Simulation summary

TiMoN (space group I41md) / PET-OMat-S (machine-learned potential) / conventional cell volume 148.5 Å³ / number of formula units Z 4 / volume per atom 12.38 Å³
Rb$_2$MnU$_2$S$_6$ (space group No. 12) / r2SCAN+rVV10 / volume of the conventional unit cell (Z = 2) 624.1 Å³
SrAl$_2$Ga$_2$S$_7$ (space group No. 2) / GGA-PBEsol / unit cell volume 575.2 Å³ / number of formula units Z 2
YSbV$_2$O$_8$ (space group No. 3) / r²SCAN / volume of the conventional unit cell (Z = 1) 176.7 Å³
Cs$_2$TlCrF$_6$ (space group No. 225) / r2SCAN+U / cell volume V 771.6 Å³ / number of formula units Z 4 / volume per atom 19.29 Å³
K$_3$NaPt$_2$O$_6$ (space group No. 12) / r²SCAN / unit cell volume 316.1 Å³ / number of atoms in the cell 24
ScCo2Pb (space group Fm-3m) / LDA / cell volume (16 atoms) 232.3 Å³ / volume per atom 14.52 Å³
K$_3$AgTe (space group No. 161) / r2SCAN+rVV10 / conventional cell volume (hexagonal axes) 1469 Å³ / number of formula units Z 6
MgHg$_2$ZnTe$_4$ (space group No. 25) / GGA-PBEsol / cell volume V 260.5 Å³ / number of formula units Z 1
PtIrSi (space group No. 216) / PET-OMat-S (machine-learned potential) / volume of the conventional unit cell 183.3 Å³ / number of formula units Z 4 / volume per atom 15.28 Å³
PbHg$_2$ZnTe$_4$ (space group No. 38) / GGA-PBEsol / cell volume V (32 atoms) 1138 Å³
NiAs-type platinum monobismuthide / GGA-PBEsol / unit cell volume (4 atoms) 90.49 Å³ / volume per atom 22.62 Å³